| Formula | Symmetry | Case | Theory | Remark | Result | experimental value |
|---|---|---|---|---|---|---|
| K5AuAs2 | P63/mmc | - | r2SCAN+rVV10 | elastically unstable | theoretical density 3.36 g/cm³ | - |
| diamond cubic Si | Fd-3m | In on Si's site next to interstitial Co | DFT (r2SCAN) | at or just beyond a band edge in HSE06 | E(+1/0) - E_VBM -0.08 eV | - |
| CsNaGa2H8 | R-3, No. 148 | - | DFT (r2SCAN) | - | cv at 298 K 0.557 J g⁻¹ K⁻¹ | - |
| PtAlO2 | R-3m | - | DFT (PBEsol) | - | bulk modulus B0 235 GPa | - |
| o-hafnium oxide | Pca2_1, No. 29 | F–Sc complex (F_O–Sc_Hf) | hybrid DFT (HSE06) | the host may rearrange around Sc_Hf(+1) | E_bind (Fermi level at the host's own trapped hole's level, positive means attraction) 0.07 eV | - |
| CaTaNi10 | Pmmm, No. 47 | - | DFT (r2SCAN) | - | DOS at the Fermi level (SOC included) 0.77 per eV per atom; spin-orbit-corrected cohesive energy E_coh 4.65 eV/atom | - |
| Rh3IrZn4 | P4/mmm | - | DFT (r2SCAN) | - | real part ε1 of the complex permittivity for 633 nm light -1.5; absorptive part ε2 of the complex permittivity for 633 nm light 8.6 | - |
| tantalum tetratelluride | P4/mcc, No. 124 | - | r2SCAN+SOC | The undoped crystal's own electrons and holes change the coefficient by 10 μV/K or more up to 10²¹ per cm³ at 300 K, up to 10²¹ at 600 K and up to 10²¹ at 900 K, and the second set's often at heavier doping and lower temperature too. Those values, of which some even have their sign reversed, hang on the overlap, and on giving electrons and holes the same relaxation time. r2SCAN can close a real gap. HSE06 gives these bands no gap | 300 K thermoelectric power (TEP) without doping -6 μV/K; 600 K thermoelectric power (TEP) without doping -11 μV/K; 900 K thermoelectric power (TEP) without doping -13 μV/K | - |
| delafossite CuRhO2 | R-3m | gap: HSE06, wavelength: 365, period: 100, width: 30, height: 150 | Meep, on r2SCAN with the gap of HSE06 | - | WGP extinction ratio at 365 nm 15.4 dB; wire-grid polarizer transmittance at 365 nm 74 % | - |
| W2CuAl5 | P4/mmm | - | DFT (r2SCAN) | - | E_form -0.17 eV/atom | - |
| ZrTi3Mn4Fe4 | P-4m2, No. 115 | (101) slab | DFT (r2SCAN) | - | surface energy per unit area 2.46 J/m2 | - |
| platinum(II) sulfide | P4_2/m, No. 84 | Lu dopant on a Pt site (Lu_Pt) (site 1 of 3), on 1 of 16 sublattice sites | hybrid DFT (HSE06) | - | calculated widest DOS gap near the Fermi level EF 0.914 eV; calculated ε(lowest unoccupied) − ε(highest occupied) 0.000 eV | undoped PtS (P42/mmc): optical gap = 0.8 eV (298 K) |
| PrCo2As2 | I4/mmm, No. 139 | - | DFT (r2SCAN) | - | μ_Co (excl. 4f moments) 0.99 μ_B | - |
| CsCr2OsO6 | P312 | - | r2SCAN+U | - | bulk modulus B0 58 GPa | - |
| Ca6SeS5 | C2/m, No. 12 | at a temperature of 600 K | DFT (r2SCAN) | - | 50% thermal conductivity accumulation frequency 73 cm⁻¹; 90% thermal conductivity accumulation frequency 178 cm⁻¹ | - |
| FeSi-type PtAl | - | biaxially strained by +0.8% in the (111) plane | EAM (force field) | - | lowest q = 0 optical phonon frequency ν_opt (minus sign if imaginary) 45.20 cm⁻¹ | - |
| stannite Cu2CdSiTe4 | - | - | strained cells' levels (r2SCAN, without spin-orbit coupling) | - | deformation potential Ξ of the conduction band 4.5 eV | - |
| TiCr | P2_1/m, No. 11 | - | DFT (r2SCAN) | - | net spin moment 0.00 μB per atom | - |
| SiSn | Cm | at 6 GPa | DFT-LDA | - | lowest q = 0 optical phonon frequency ν_opt (minus sign if imaginary) 39.11 cm⁻¹ | - |
| BaPbHf2O6 | Imm2, No. 44 | - | hybrid DFT (HSE06) | - | calculated band gap 4.89 eV | - |
| BaPd(PO4)2 | R-3, No. 148 | - | DFT (r2SCAN) | - | elastic stiffness constant C11 166 GPa; elastic stiffness constant C12 37.7 GPa; elastic stiffness constant C13 46.0 GPa; elastic stiffness constant C33 73.5 GPa; elastic stiffness constant C44 57.3 GPa; elastic stiffness constant C14 25.5 GPa | - |
| MgZn7Se8 | F-43m, No. 216 | start: r²SCAN | GW (G₀W₀@r2SCAN) | - | calculated band gap 2.81 eV | - |
| SbOCl2Br | C2/m, No. 12 | - | PET-OMAD-S+D3(BJ) (machine-learned potential) | - | lowest q = 0 optical phonon frequency ν_opt (minus sign if imaginary) 42.79 cm⁻¹ | - |
| In2(SO4)3·5H2O | P-1, No. 2 | - | r2SCAN+rVV10 | - | elastic stiffness constant C24 3.0 GPa; elastic stiffness constant C25 5.8 GPa; elastic stiffness constant C26 4.7 GPa; elastic stiffness constant C34 2.8 GPa; elastic stiffness constant C35 2.5 GPa; elastic stiffness constant C36 -2.1 GPa | - |
| TlCaVO4 | P2_1/m, No. 11 | - | r2SCAN+SOC | - | spin splitting ΔEVB 0.00 meV; coefficient α of the SOC-induced valence-band spin splitting 0.00 eV Å; conduction-band spin splitting Δc 0.00 meV; spin-splitting coefficient αCB 0.00 eV Å | - |
| Ca6Bi2AsP | P21/c | P vacancy | DD-RSH-CAM | - | E(+2/+1) - E_VBM 0.56 eV; E_CBM - E(+2/+1) 0.93 eV; E(+1/0) - E_VBM 1.49 eV; E_CBM - E(+1/0) 0.00 eV | - |
| Fm-3m Ir(100) on I4mm BaSrTi2O6(110) [perovskite (100)] | - | - | r2SCAN+rVV10 | this method failed a lab check: work of separation | work of separation W_sep 2.96 J/m2 | - |
| C20H12F4N2 | P2_1/c, No. 14 | - | DFT (r2SCAN) | - | bandgap (r2SCAN, SOC not included) 2.07 eV | - |
| Co2Ni | Pnma, No. 62 | - | r2SCAN+SOC | - | Ni orbital moment for magnetization along the b axis 0.041 μ_B; orbital moment of Ni for c-axis magnetisation 0.038 μ_B | - |
| zirconium disulfide | P6_3mc, No. 186 | vacant Zr site (Va_Zr) | r2SCAN+rVV10 with HSE06 band edges | - | 0–0 transition energy for electron capture starting from charge state -1 0.98 eV; Franck–Condon shift for electron capture at charge -1 0.32 eV; average phonon energy for electron capture in charge state -1 29 meV; Huang–Rhys factor (lower bound) for electron capture in the -1 charge state 11.3; classical energy barrier to non-radiative electron capture by the defect in charge state -1 0.33 eV; emission peak energy for radiative electron capture in charge state -1 0.66 eV | - |
| MgSn2O3 | Pnma | - | DD-RSH-CAM with spin-orbit coupling | - | calculated energy by which the lowest direct gap exceeds the band gap with the DD-RSH-CAM functional 0.44 eV | - |
| MgMnCl6 | C2, No. 5 | - | r2SCAN+U+rVV10 | - | elastic stiffness constant C11 52.4 GPa; elastic stiffness constant C12 16.9 GPa; elastic stiffness constant C13 5.9 GPa; elastic stiffness constant C22 54.0 GPa; elastic stiffness constant C23 4.7 GPa; elastic stiffness constant C33 26.2 GPa | - |